Computed values

Compound, Space group, Case, Method, Formation enthalpy [eV per atom], lab value
Ag2RuO2F4, C2/m, -, r2SCAN+rVV10, -1.28, -
K2(H6TeO6)(NO3)2·2H2O, P21/c, -, DFT (r2SCAN), -1.04, -
B4 MgS, -, -, HSE06+D3, -1.61, "MgS (niningerite, Fm-3m): formation enthalpy = -348 kJ/mol (298.15 K)"
SrAuO2, C2/m, -, DFT (r2SCAN), -1.69, -
PtAl4Sn, P4/mmm, -, hybrid DFT (HSE06), -0.46, -
W2Pt2AlCu, P21/m, 2 + 2 superlattice, DFT-PBEsol, -0.29, -
Cs2B4C5N3, R-3m, -, r2SCAN+rVV10, -0.67, -
Ga5N2P3, Imm2, -, MACE-MPA-0 (machine-learned potential), -0.30, -
Se3Ti2, "P21/m, #11", -, DFT-PBEsol, -1.23, -
MgSc4Si2, "P4/mmm, #123", -, DFT (r2SCAN), -0.44, -
LiNaS, "P4/nmm, #129", -, DFT (r2SCAN), -1.40, -
orthorhombic O12Sc2W3, -, -, DFT (r2SCAN), -2.79, "formation enthalpy = -4657 kJ/mol, or -2.839 eV/atom"